| Crystal | Space group | Method | Effective density of states in the valence band at 300 K [per cm³] | Splitting between the top valence band and the next same-spin band [eV] | E_VBM − E_VBM(opposite spin) [eV] |
|---|---|---|---|---|---|
| KIn₂NpI₆ | R3 | r2SCAN+rVV10 | 2e+19 | 0.03 | 0.23 |
| MgTi₄O₈ | P1 | r2SCAN+U | 3.7e+20 | 0.08 | 0.06 |
| MgMn3CrO8 | C2/m | r2SCAN+U | 6e+19 | 1.66 | 1.37 |
| C18H10Cl8CuF4N2S2 | P-1 | r2SCAN+rVV10 | 2.4e+20 | 0.58 | 0.55 |